{"compound": "cesium tetrafluoroaluminate", "space_group": "#189", "method": "r²SCAN", "mn* parallel to the (001) plane [mₑ]": 0.52, "effective mass of electrons along the crystallographic c axis [mₑ]": 0.72}
{"compound": "K3SmNb2O8", "space_group": "#164", "method": "r²SCAN", "mn* parallel to the (001) plane [mₑ]": 0.92, "effective mass of electrons along the crystallographic c axis [mₑ]": 2.0}
{"compound": "RbTiF4", "space_group": "#63", "method": "r2SCAN+U", "me*[100] [mₑ]": 14, "effective mass of electrons along the crystallographic c axis [mₑ]": 21}
{"compound": "Bi2Se2ICl", "space_group": "#156", "method": "r2SCAN+rVV10", "mn* parallel to the (001) plane [mₑ]": 0.27, "effective mass of electrons along the crystallographic c axis [mₑ]": 20}